Calculated properties

Pd12Au6In (R-3) by DFT-r2SCAN → DOS at E_F with SOC 0.78 per eV per atom